formula, space group, system, theory, remark, result
sodium chromium vanadium oxide Na₃Cr₂VO₆, C2/m, -, r²SCAN+U shifted to the HSE06 gap, -, 589 nm index of refraction with vibration direction nearly normal to (001) 1.87; index of refraction at 5° to the a-axis for a wavelength of 589 nm 2.03; refractive index along the b axis at 589 nm 2.07
MnFe3Te4, Cm, -, r²SCAN+U and HSE06, -, elastic constant C11 40.7 GPa; elastic constant C12 9.4 GPa; elastic constant C13 14.9 GPa; elastic constant C22 42.4 GPa; elastic constant C23 15.0 GPa; elastic constant C33 43.0 GPa
anatase titanium dioxide, I4₁/amd, complex formed by a magnesium dopant on a titanium site and a magnesium dopant on a titanium site, r2SCAN meta-GGA, the host may rearrange around Mg_Ti–Mg_Ti(0); the host may rearrange around Mg_Ti–Mg_Ti(-1), trap level Et − Ev (-1/0) 0.27 eV
ordered Mg₀.₂₅Cd₀.₇₅Se, P4̄3m, -, r²SCAN+rVV10, -, ρ 5.06 g/cm³; E_hull (compound itself excluded from the hull) 8 meV per atom; cohesive energy 2.98 eV atom⁻¹
intermetallic SrMgSn₂, P4/mmm, -, r2SCAN meta-GGA, -, DOS at EF 0.38 per eV per atom
ordered AgTa₀.₂₅Nb₀.₇₅O₃, Im3̄m, -, DFT (PBEsol), -, polycrystalline shear wave velocity 3.412 km s⁻¹; Debye temperature from elastic constants 492.7 K
Nb₉O₂₅P, I4̄, -, r2SCAN meta-GGA, -, inverse volume compressibility 170 GPa
strontium silver uranium selenide Sr₂Ag₂USe₅, C2/m, -, r²SCAN+rVV10, -, E_hull 8 meV per atom; cohesive energy 4.43 eV atom⁻¹; ρ 6.48 g/cm³; energy of formation including the spin-orbit interaction -1.452 eV atom⁻¹
corundum (alumina), -, complex formed by a germanium dopant on an aluminum site and a nitrogen dopant on an oxygen site, HSE06 hybrid DFT, shallow levels aren't counted, q_min (most negative stable charge) -2 e
CuZrGeAs, P4/nmm, -, r2SCAN meta-GGA, -, a-axis plasma energy 3.6 eV; c-axis plasma frequency 1.8 eV
BaNb₂O₆ (barium metaniobate), Pbam, -, r2SCAN meta-GGA, -, bulk modulus divided by modulus of rigidity 2.08; longitudinal sound velocity 6.15 km s⁻¹; transverse acoustic velocity 3.33 km s⁻¹; average acoustic velocity 3.72 km s⁻¹; Debye temperature (ΘD) 461 K; lower limit of lattice thermal conductivity 1.2 W/m·K
Cs₂SeI₄, I4/mmm, +2.4% (001) biaxial strain, optB88-vdW, -, volume per atom 52.6 Å³/atom
ZrAl3-type Pd3In, I4/mmm, "In and Pd on each other's sites, charge: 0", r2SCAN meta-GGA, -, swap energy ΔE_swap for two nearby atoms 0.92 eV
BaGeOF₄, Pbcm, "antimony dopant on a germanium site, growth conditions giving the lowest defect formation energy", r²SCAN with HSE06 band edges, -, E_form at the VBM (q = +1) -2.76 eV; E_form at the VBM (q = -1) 5.19 eV
MgGa2O4, P4122, "Ga vacancy, site 4b at 0.5 0.24 0, in the growth that favours it most", r²SCAN with HSE06 band edges, -, formation energy ΔEf with the Fermi level at the center of the bandgap 4.81 eV
Sr₃As₂ (strontium arsenide), Pnma, -, r²SCAN + spin-orbit coupling, "The undoped crystal's own electrons and holes change the coefficient by 10 μV/K or more up to 10¹⁸ per cm³ at 900 K, and the second set's often at heavier doping and lower temperature too. Those values hang on the gap, and on giving electrons and holes the same relaxation time. r2SCAN usually makes a gap too narrow", 600 K intrinsic carrier concentration 5.2e+14 cm⁻³; 900 K intrinsic carrier concentration 8.3e+16 cm⁻³
AlVO₄ (aluminum vanadate), F4̄3m, -, B1WC, -, calculated bandgap 4.93 eV
strontium lanthanum hafnium oxide SrLa₂HfO₆, R3, -, r2SCAN meta-GGA, -, conduction-band Fröhlich electron–phonon coupling constant 2.31; stabilisation energy of the electron polaron 157 meV; electron polaron effective mass 1.1 m_e; αh 4.79; hole polaron stabilization energy 336 meV; average LO phonon energy 66 meV
In₂Te₅ (diindium pentatelluride), C2/m, CB electrons, HSE06 + spin-orbit coupling, -, thermoelectric power at room temperature and a carrier density of 1e+18 cm⁻³ -405 uV/K; thermoelectric power at room temperature and a carrier density of 1e+19 cm⁻³ -225 uV/K; thermoelectric power at room temperature and a carrier density of 1e+20 cm⁻³ -88 uV/K; thermoelectric power at room temperature and a carrier density of 1e+21 cm⁻³ -24 uV/K
Tl2VBrCl5, Imm2, -, HSE06 hybrid DFT, -, calculated bandgap 1.72 eV
rhombohedral Bi₃Se₄(0001)/cubic Xe(111) interface, -, -, r²SCAN+rVV10, this method failed a lab check: work of separation, ideal work of separation 0.17 J/m2
rocksalt yttrium antimonide, Fm3̄m, cell parameters taken from USb, HSE06 hybrid DFT, -, calculated bandgap 0.00 eV
intermetallic Ti₃NbIn₂, P4/mmm, P = 10 GPa, PET-OMat-S (machine-learned potential), without LO-TO splitting, highest phonon wavenumber at q = 0 (without LO–TO splitting) 275 1/cm
ZrCuGe2, P4/nmm, dilute P solute, r2SCAN meta-GGA, it replaces Ge, enthalpy of dissolution per solute atom at saturation 0.02 eV; misfit volume ΔV -3.6 Å³ per solute atom